DFT results

formula  space group  theory  incompressibility [GPa]
RhPtAl2  Pmmm  PBEsol  208
Sn₂AuBa₂  C2/m, No. 12  r2SCAN  36
SnAl₄SiTe₂  I4̄, No. 82  PET-OMat-S (machine-learned potential)  46
Fe₄Ta  I4/m, No. 87  r2SCAN  181